Calculated properties

NaLiTa2O6 in R32 | MACE-MPA-0 (machine-learned potential) | unit cell volume (hexagonal axes) 348.9 Å³ | number of atoms in the cell 30 | volume per atom 11.63 Å³
silver tetrafluoroaurate in Fddd | DFT (r2SCAN) | volume of the conventional unit cell (Z = 8) 721.4 Å³
W2MoMn3B4 in Amm2 | DFT (r2SCAN) | conventional cell volume (Z = 2) 205.2 Å³
Co2Pd in I4/mcm | EAM (force field) | unit cell volume 163.7 Å³ | number of atoms in the cell 12
Cu2MnSnSSe3 in Cm | DFT (r2SCAN) | conventional cell volume 364.6 Å³ | number of atoms in the cell 16
GaAgZr6 in Pm-3 | PET-MAD-S 1.6 (machine-learned potential) | cell volume 168.9 Å³ | number of formula units Z 1 | volume per atom 21.12 Å³
ordered Sc0.25Ga0.75N in Pm-3m | LAK | cell volume V (8 atoms) 81.45 Å³
Ti2Nb2Cr6CoNi in P2/m | DFT (PBEsol) | conventional cell volume 155.1 Å³ | number of formula units Z 1 | volume per atom 12.92 Å³
ZnNaSeH in R-3m | DFT-LDA | cell volume (hexagonal axes) 403.2 Å³ | number of atoms in the cell 24 | volume per atom 16.80 Å³
Hf2Mo2C3 in R-3m | DFT (r2SCAN) | volume of the conventional unit cell (hexagonal axes, Z = 3) 266.3 Å³
Cd3Te2Br2 in P-4m2 | r2SCAN+rVV10 | conventional cell volume 233.2 Å³ | number of atoms in the cell 7
AlGa5P6 in Cm | PET-OMAD-S (machine-learned potential) | conventional cell volume (24 atoms) 484.0 Å³ | volume per atom 20.17 Å³
B11 CuTi | MACE-MPA-0 (machine-learned potential) | cell volume V 57.64 Å³ | number of formula units Z 2
scheelite-type KTcO4 in I41/a | SevenNet-l3i5 (machine-learned potential) | unit cell volume 440.0 Å³ | number of formula units Z 4
AlPt8Ge6As in Pm | OFR2 | unit-cell volume (16 atoms) 259.5 Å³
IrOsLa2I in P-6m2 | r2SCAN+rVV10 | conventional cell volume (5 atoms) 143.8 Å³ | volume per atom 28.77 Å³